ScMg2Au3 in P4/mmm | r2SCAN meta-GGA | Sc 3d PDOS at EF (states/eV/Sc atom): 0.83 | Au 5d PDOS at EF (states/eV/Au atom): 0.063
cubic VNi7 in Fm-3m, #225 | r2SCAN meta-GGA | real relative permittivity (n² − k²) at 633 nm: -18 | absorptive part ε2 of the complex permittivity for 633 nm light: 29
triclinic Eu2CoS2Te2O14 in P-1, #2, Cl incorporated on the O sublattice (site 7 of 7), substituted fraction x = 1/28 | DFT (PBEsol) | unit cell dimension a: 5.370 Å | cell length b: 7.944 Å | c-axis lattice parameter: 8.349 Å | mean nearest-neighbor distance dNN of the dopant site: 2.069 Å | atomic volume change ΔΩ/Ω0: 6.436 %
tetragonal Cu2AlGeS4 in I-42m, #121 | r2SCAN meta-GGA | intensity reflection coefficient at 450 nm: 20 % | intensity reflection coefficient at 550 nm: 28 % | intensity reflection coefficient at 633 nm: 21 % | intensity reflection coefficient at 650 nm: 22 %
rhombohedral HgCd2O3 in R-3m, #166, conduction electrons | r²SCAN+SOC (remark: The undoped crystal's own electrons and holes change the coefficient by 10 μV/K or more up to 10¹⁸ per cm³ at 600 K and up to 10¹⁹ at 900 K, and the second set's often at heavier doping and lower temperature too. Those values hang on the gap, and on giving electrons and holes the same relaxation time. r2SCAN usually makes a gap too narrow. HSE06 gives these bands a gap of 1.35 eV) | peak τ-scaled power factor σS²/τ at 300 K: 1.8 ×10¹⁰ W/(m K² s) | peak τ-scaled power factor σS²/τ at 600 K: 5.0 ×10¹⁰ W/(m K² s) | peak τ-scaled power factor σS²/τ at 900 K: 9.0 ×10¹⁰ W/(m K² s)
hexagonal NbPdS2 in P-6m2, #187 | PET-OMat-S (machine-learned potential) | enthalpy of formation: -0.77 eV/atom
trigonal Sr3Mg2Cu2As4 in P-3m1, #164 | r²SCAN+SOC | valence-band spin splitting: 0.00 meV | valence-band spin-splitting coefficient α: 0.00 eV Å | CB spin splitting: 0.00 meV | CB spin-splitting coefficient α: 0.00 eV Å
hexagonal Co2Al5 in P63/mmc, #194, Sb incorporated on the Al sublattice (next to 6 Al and 6 Co), substituted fraction x = 1/20 | BEEF-vdW (remark: doubtful: the average over energy may be far from the value at the Fermi level itself, and can even change the other way) | average DOS within approximately ±0.4 eV of the Fermi level: 0.337 states/eV per atom
cubic Mg3TiPd4SbTe3 in P-43m, #215 | r2SCAN meta-GGA | ρ: 6.88 g/cm3 | formation energy with respect to competing phases: 158 meV atom⁻¹ | atomisation energy per atom: 3.63 eV/atom
cubic Re3As7 in Im-3m, #229 | r2SCAN meta-GGA | F_vib(50 K): 33 meV atom⁻¹ | F_vib(100 K): 30 meV atom⁻¹ | F_vib(200 K): 14 meV atom⁻¹ | F_vib(298 K): -13 meV atom⁻¹ | F_vib(600 K): -140 meV atom⁻¹ | F_vib(1000 K): -366 meV atom⁻¹
orthorhombic Sr4PdAu3 in Pmm2, #25, uniaxially strained by -0.75% along [001] | DFT (PBEsol) (remark: doubtful) | average DOS within approximately ±0.2 eV of the Fermi level: 0.478 states/eV per atom
tetragonal MnNi12Ge3 in P4/mmm, #123 | r2SCAN meta-GGA | DOS(EF): 0.61 per eV per atom
orthorhombic SrFe2B6 in Immm, #71 | r2SCAN meta-GGA | Fe 3d orbital occupancy per atom: 6.7 | EF-referenced center of mass of the occupied Fe 3d partial DOS: -3.01 eV | B 2p orbital occupancy per atom: 2.6 | EF-referenced center of mass of the occupied B 2p partial DOS: -5.01 eV
YRhPtSi2 in I-4m2 | r2SCAN meta-GGA | electric field gradient asymmetry η at the yttrium nucleus: 0.00 | main component Vzz of the EFG tensor at Rh: -2.20 ×10²¹ V/m² | electric field gradient asymmetry η at the rhodium nucleus: 0.00
triclinic C14H18BrClN2 in P-1, #2 | r²SCAN+SOC | valence-band spin splitting: 0.00 meV | valence-band spin-splitting coefficient α: 0.00 eV Å | CB spin splitting: 0.00 meV | CB spin-splitting coefficient α: 0.00 eV Å
tetragonal Fe2Rh4ZnAl in P4/mmm, #123 | r2SCAN meta-GGA | net spin moment: 1.13 μB per atom
trigonal PdNi2 in P-3m1, #164, ε_biax = +1.5% in the (0001) plane, all other strains zero | DFT (PBEsol) | average DOS within approximately ±0.2 eV of the Fermi level: 1.714 states/eV per atom | avg. Fermi velocity vF: 2.477 10⁵ m/s | spin polarization ratio near the Fermi energy: -78.00 % | highest spin moment of any atom: 0.749 μ_B | orbital part of the moment on the most strongly magnetic element: 0.069 μ_B | strain energy: 7.798 meV atom⁻¹
tetragonal YbAg2(101) surface in I4/mmm, #139, top layer Yb, then Ag and, on the other side, top layer Ag, then Ag | r2SCAN meta-GGA | mean E_surf: 1.12 J/m2 | half the trace of the mean surface stress tensor (tensile positive): 0.7 N/m
monoclinic Ba2AgAuSb2 in Pc, #7, uniaxial ε_[100] = +1%, ε⊥ = 0 | DFT (PBEsol) (remark: without LO-TO splitting) | highest optical phonon frequency at Γ: 164 cm^-1
SrTiO3 in I4/mcm, Zr migration by the interstitial mechanism, tetragonal, charge +4 | HSE06 hybrid DFT | barrier to long-range migration in three dimensions: 2.93 eV
rhombohedral ZrTi2C2 in R-3m, #166 | PBEsol+DMFT at 600 K with a fixed double counting, paramagnetic | PM-state E_gap (DMFT): 0.0 eV | effective mass enhancement from dynamical mean-field theory: 1.12 | γ_DMFT per f.u.: 6.5 mJ/(mol K²) | DMFT instantaneous local magnetic moment: 1.534 μ_B | long-time local moment from DMFT: 0.11 μ_B
orthorhombic IrCu2Zn(110) surface in Cmcm, #63 | r2SCAN meta-GGA | electron work function: 4.81 eV
SrCa2WN4 in Pmn21, at 300 K | r2SCAN meta-GGA | κL along a: 7.8 W/mK | lattice thermal conductivity along the b axis: 4.8 W/mK | lattice thermal conductivity κl in the c direction: 7.9 W/mK
orthorhombic VWRhAg in Pmmm, #47 | HSE06 hybrid DFT (remark: without LO-TO splitting) | highest optical phonon frequency at Γ: 247 cm^-1